First-principles data

compound; space group; theory; remark; Pugh's ductility index (B/G); v_l [km/s]; transverse wave speed c_T [km/s]; average speed of sound [km/s]; T_Debye [K]; lower limit of lattice thermal conductivity [W m⁻¹ K⁻¹]
orthorhombic FeCoB2; Pmc2_1, #26; r²SCAN; metallic, and in good metals electrons carry most of the heat; 1.80; 8.16; 4.61; 5.13; 771; 2.5
La3ZrZn4; P4/mmm; r²SCAN; metallic, and in good metals electrons carry most of the heat; 2.63; 3.60; 1.81; 2.03; 209; 0.48
orthorhombic CsCuSe4; P2_12_12_1, #19; r2SCAN+rVV10; -; 1.57; 2.67; 1.56; 1.73; 169; 0.34
tetragonal Y2Sc4Sn3O2; I4/mmm, #139; r²SCAN; metallic, and in good metals electrons carry most of the heat; 1.59; 5.50; 3.22; 3.57; 384; 0.87
orthorhombic Ti4Mn3Ru; Pmmm, #47; r²SCAN; metallic, and in good metals electrons carry most of the heat; 1.46; 5.54; 3.31; 3.66; 453; 1.2
trigonal Cs2NpF6; P-3m1, #164; r²SCAN; -; 2.06; 2.65; 1.44; 1.60; 174; 0.41
monoclinic YAg2AsSe4; P2/m, #10; r²SCAN; -; 3.12; 3.85; 1.83; 2.05; 215; 0.52
tetragonal WPd2Au; P4/mmm, #123; r²SCAN; metallic, and in good metals electrons carry most of the heat; 2.88; 4.34; 2.11; 2.38; 283; 0.76